Calculated properties

compound & symmetry & functional & result \\
\hline
Ba₂CuIr₃Sn₄ & #115 & r2SCAN & unscreened intraband plasma energy 3.68 eV; lowest principal unscreened plasma frequency 2.06 eV; energy of the lowest plasmon mode 11.87 eV; plasmonic figure of merit −ε′/ε″ at 633 nm 0.25; percentage of solar radiation absorbed by an opaque slab 40 %; visible light transmission (VLT) through a 10 nm film 34 % \\
SrCa2 & P-3m1 & r2SCAN & unscreened intraband plasma energy 3.52 eV; lowest principal unscreened plasma frequency 3.38 eV; energy of the lowest plasmon mode 4.09 eV; photon-energy span of the clear window above the plasmon 0.00 eV; plasmonic figure of merit −ε′/ε″ at 633 nm 2.1; percentage of solar radiation absorbed by an opaque slab 27 % \\
RhTi2S4 & C2/m & r2SCAN & unscreened intraband plasma energy 2.96 eV; lowest principal unscreened plasma frequency 2.57 eV; energy of the lowest plasmon mode 8.42 eV; percentage of solar radiation absorbed by an opaque slab 50 %; visible light transmission (VLT) through a 10 nm film 41 %; hyperbolic window width 0.00 eV \\
La₃PdPt₂Sn₃ & #189 & r2SCAN & unscreened intraband plasma energy 2.38 eV; lowest principal unscreened plasma frequency 1.98 eV; energy of the lowest plasmon mode 13.36 eV; plasmonic figure of merit −ε′/ε″ at 633 nm 0.12; percentage of solar radiation absorbed by an opaque slab 46 %; visible light transmission (VLT) through a 10 nm film 26 % \\